## LiGeBO₄ (#82)
r2SCAN results
unit cell volume (Z = 2): 139.7 Å³
volume per atom: 9.980 Å³

## 1T-tantalum disulfide (#164)
vdW-DF-C09 results
cell volume: 55.32 Å³
number of formula units Z: 1

## YAmN₂ (#166)
r2SCAN results
volume of the unit cell (hexagonal axes, Z = 3): 181.3 Å³

## BeZnSnSiP₄ (#82)
r2SCAN results
unit cell volume: 311.9 Å³
number of formula units Z: 2

## Cs₃AmF₈ (#139)
r2SCAN results
unit-cell volume (Z = 2): 524.9 Å³

## LaAsO4 (I41/a)
r2SCAN results
unit-cell volume: 319.9 Å³
number of formula units Z: 4

## Ba₆Se₄S (#12)
PBEsol results
cell volume: 826.1 Å³
number of atoms in the cell: 22

## orthorhombic chromium monoboride
r2SCAN results
unit cell volume (8 atoms): 65.67 Å³

## CoFe₃PdNi₃ (#44)
SevenNet-l3i5 (machine-learned potential) results
volume of the conventional unit cell: 191.2 Å³
number of atoms in the cell: 16
volume per atom: 11.95 Å³

## Ga₄AlP₅ (#160)
PET-OMat-S (machine-learned potential) results
cell volume V (hexagonal axes): 626.0 Å³
number of formula units Z: 3

## CoCuIn2 (Imm2)
r2SCAN results
remark: doubtful
unit cell volume: 138.4 Å³
number of formula units Z: 2

## Cu₃Co (#166)
HSE06 results
cell volume (hexagonal axes, Z = 3): 146.8 Å³
volume per atom: 12.23 Å³

## Ru₃Ir₂Ni (#156)
PBEsol results
conventional cell volume: 79.11 Å³
number of atoms in the cell: 6

## GaB₂As₃ (#186)
PET-OMat-S (machine-learned potential) results
unit cell volume: 202.4 Å³
number of atoms in the cell: 12

## UPdAs (#164)
r2SCAN results
volume of the unit cell: 125.3 Å³
number of formula units Z: 2
volume per atom: 20.89 Å³

## MgZrRuIn (F-43m)
PBEsol results
conventional cell volume: 289.1 Å³
number of formula units Z: 4
volume per atom: 18.07 Å³

## TaAg₃ (#221)
r2SCAN results
cell volume V: 70.56 Å³
number of atoms in the cell: 4
volume per atom: 17.64 Å³

## In₄Ga₃P₆Sb (#160)
vdW-DF2 results
unit cell volume (hexagonal axes): 1150 Å³
number of formula units Z: 3
volume per atom: 27.37 Å³

## Hg₅W₁₈O₅₄ (#189)
r2SCAN results
unit cell volume: 1090 Å³
number of atoms in the cell: 77

## LaYO₄ (#8)
revTPSS results
volume of the unit cell: 169.6 Å³
number of atoms in the cell: 12
volume per atom: 14.14 Å³

## Ca3(PO4)2 (P21/c)
r2SCAN results
volume of the conventional unit cell (Z = 4): 673.9 Å³

## PbSnSSe (#160)
LDA results
cell volume V (hexagonal axes): 387.8 Å³
number of atoms in the cell: 12
volume per atom: 32.32 Å³

## SrTiTeO₆ (#149)
r2SCAN results
unit-cell volume (Z = 1): 125.3 Å³

## Ir₄SbAs₃S₄ (#146)
HSE06 results
conventional cell volume (hexagonal axes, 36 atoms): 600.9 Å³